Ag₃Au (Fm3̄m) was studied in DFT-PBEsol, where its crystallographic density Dx equals 12.83 g/cm3, its avg. NN distance rNN equals 2.797 angstrom, its unit-cell edge length a equals 6.459 angstrom and its avg. NN distance at the Ag site (8 neighbors) equals 2.797 angstrom. BaHo2S4 (Pnma) was studied in r2SCAN+rVV10, where its crystallographic density Dx equals 5.63 g/cm3 and its energy above the convex hull of competing phases equals -76 meV atom⁻¹. In the lab, BaHo2S4 (Pnma) shows a density of 5.5 g/cm³ (CaFe2O4 type, X-ray density).